Calculations on Hg₂ZnSSe₂ (Cmc2₁) with r²SCAN yield an atomic volume of 25.9 Å3/atom.

With SevenNet-l3i5 (machine-learned potential), we obtain for Ba₄HfZrO₈ (Cmmm) an atomic volume of 17.3 Å3/atom.

With r²SCAN+rVV10, we obtain for Tl₃HBr₄ (Pmn2₁) an atomic volume of 30.5 Å3/atom.

Calculations on CeSeH (P6₃/mmc) with LDA yield an atomic volume of 17.1 Å3/atom.

Calculations on Cs6OTe2 (P-3m1) (at 0.5 GPa) with rev-vdW-DF2 yield an atomic volume of 40.1 Å3/atom.

With r²SCAN, we obtain for K2CuCl (Cmcm) an atomic volume of 32.3 Å3/atom.

With rSCAN, we obtain for ordered SnSe₀.₅Te₀.₅ (I4₁/amd) an atomic volume of 30.0 Å3/atom.

Calculations on ordered GaP₀.₂As₀.₈ (I4̄m2) ((001) in-plane biaxial strain of +1.6%) with HSE06 yield an atomic volume of 22.8 Å3/atom.